trigonal manganese silicon telluride in P-31c, no. 163 | HSE06 (remark: not the ground state) | total spin moment 15.00 μB/formula unit
monoclinic C$_{6}$CrTa$_{3}$V$_{2}$ in C2/m, no. 12 | PBEsol (remark: another spin order may be lower) | magnetic moment 1.27 μB/formula unit
orthorhombic F$_{6}$KPdRh in Pmmm, no. 47 | r²SCAN | net moment per formula unit 0.00 μB
orthorhombic Ba$_{4}$BiS$_{2}$ in Cmcm, no. 63 | r2SCAN+rVV10 | total spin moment 0.99 μB per formula unit
rhombohedral B$_{3}$InO$_{9}$Sr$_{3}$ in R-3, no. 148 | r²SCAN | total magnetic moment per formula unit 0.00 μ_B
orthorhombic B$_{2}$Mn$_{2}$W in Pmc2$_{1}$, no. 26 | r²SCAN | magnetic moment 4.37 μB/formula unit
trigonal B$_{6}$Sb in P-3m1, no. 164 | r²SCAN | total spin moment per formula unit 0.00 μB
Na4Sc3InSi8O24 in P2 | r²SCAN | total magnetic moment per formula unit 0.00 μ_B
CaTi2O4-type magnesium chromite | r2SCAN0 (remark: in its own antiferromagnetic order) | net moment per formula unit 0.00 μB
SrCaAgInAs2H2 in Pmna | r²SCAN | magnetic moment per formula unit 0.00 μB
ilmenite IrMgO$_{3}$ | r²SCAN | magnetic moment 1.0 μB per formula unit
tetragonal PdY$_{2}$ in I4/mmm, no. 139 | r²SCAN (remark: the magnetic order is undecided) | total magnetic moment 1.13 μB per formula unit